First-principles data

Q: What does r²SCAN give for monoclinic Sc₂Co₇ (space group C2/m)?
A: The unit cell volume (Z = 2) is 232.9 Å³.

Q: What does r²SCAN give for Ba2TaWO6 (space group Fm-3m)?
A: The unit-cell volume is 545.6 Å³ and the number of formula units Z is 4.

Task: estimate the rev-vdW-DF2 result for SeO2 (space group P42/mbc).
Answer: unit cell volume (24 atoms) 353.1 Å³ and volume per atom 14.71 Å³

Q: What does GGA-PBEsol give for tetragonal Hf₂IrRhAs₂ (space group P4̄m2)?
A: The unit cell volume (6 atoms) is 109.9 Å³.